Computed values

When ScFeGe2 [Pbam] is calculated with DFT-r2SCAN, the E_hull is 9 meV atom⁻¹, the cohesive energy Ec is 4.59 eV per atom, the density of states at the Fermi level is 0.44 per eV per atom, the bare Sommerfeld coefficient is 4.12 mJ/(mol K²) and the ρ is 6.50 g/cm³.

When Ca5ZnGa2 [I4/mcm] is calculated with DFT-r2SCAN, the E_hull is 29 meV atom⁻¹, the cohesive energy Ec is 2.54 eV per atom, the density of states at the Fermi level is 0.63 per eV per atom, the bare Sommerfeld coefficient is 12.00 mJ/(mol K²) and the ρ is 2.85 g/cm³.

We ran r²SCAN+rVV10 on KPa2S5 [Immm] and found that its E_hull is 39 meV atom⁻¹, its cohesive energy Ec is 5.60 eV per atom, its density of states at the Fermi level is 0.28 per eV per atom, its bare Sommerfeld coefficient is 5.36 mJ/(mol K²), its ρ is 5.54 g/cm³ and its ΔHf (incl. SOC) is -1.862 eV per atom.

We ran r²SCAN+rVV10 on Sr6RhPt [Amm2] and found that its E_hull is 18 meV atom⁻¹, its cohesive energy Ec is 3.28 eV per atom, its density of states at the Fermi level is 0.60 per eV per atom, its bare Sommerfeld coefficient is 11.20 mJ/(mol K²), its ρ is 4.62 g/cm³ and its ΔHf (incl. SOC) is -0.315 eV per atom.

When CrTiS4 [C2/m] is calculated with r²SCAN+rVV10, the E_hull is 80 meV atom⁻¹, the cohesive energy Ec is 4.62 eV per atom, the density of states at the Fermi level is 0.43 per eV per atom, the bare Sommerfeld coefficient is 6.12 mJ/(mol K²) and the ρ is 3.46 g/cm³.

We ran DFT-r2SCAN on Ba8ZnGa2 [C2/m] and found that its E_hull is 18 meV atom⁻¹, its cohesive energy Ec is 2.34 eV per atom, its density of states at the Fermi level is 0.75 per eV per atom, its bare Sommerfeld coefficient is 19.6 mJ/(mol K²) and its ρ is 4.48 g/cm³.

When La6GeSb2 [Amm2] is calculated with r²SCAN+rVV10, the E_hull is 14 meV atom⁻¹, the cohesive energy Ec is 4.86 eV per atom, the density of states at the Fermi level is 0.49 per eV per atom, the bare Sommerfeld coefficient is 10.26 mJ/(mol K²), the ρ is 6.63 g/cm³ and the ΔHf (incl. SOC) is -0.972 eV per atom.

When Ti4RhC2Se [P-6m2] is calculated with DFT-r2SCAN, the E_hull is 106 meV atom⁻¹, the cohesive energy Ec is 6.21 eV per atom, the density of states at the Fermi level is 0.30 per eV per atom, the bare Sommerfeld coefficient is 5.60 mJ/(mol K²) and the ρ is 6.33 g/cm³.

We ran DFT-r2SCAN on TaCo5 [Cmmm] and found that its E_hull is 62 meV atom⁻¹, its cohesive energy Ec is 5.27 eV per atom, its density of states at the Fermi level is 0.58 per eV per atom, its bare Sommerfeld coefficient is 8.16 mJ/(mol K²), its ρ is 11.3 g/cm³ and its ΔHf (incl. SOC) is -0.010 eV per atom.

We ran DFT-r2SCAN on Sc2Mg3 [P4/mmm] and found that its E_hull is 1 meV atom⁻¹, its cohesive energy Ec is 2.67 eV per atom, its density of states at the Fermi level is 0.63 per eV per atom, its bare Sommerfeld coefficient is 7.40 mJ/(mol K²) and its ρ is 2.34 g/cm³.

When Ca4RhBi [C2/c] is calculated with DFT-r2SCAN, the E_hull is 41 meV atom⁻¹, the cohesive energy Ec is 3.29 eV per atom, the density of states at the Fermi level is 0.38 per eV per atom, the bare Sommerfeld coefficient is 5.34 mJ/(mol K²), the ρ is 4.20 g/cm³ and the ΔHf (incl. SOC) is -0.598 eV per atom.

When CaNi4Ga8 [I4/mmm] is calculated with DFT-r2SCAN, the E_hull is 73 meV atom⁻¹, the cohesive energy Ec is 3.73 eV per atom, the density of states at the Fermi level is 0.31 per eV per atom, the bare Sommerfeld coefficient is 9.5 mJ/(mol K²) and the ρ is 7.47 g/cm³.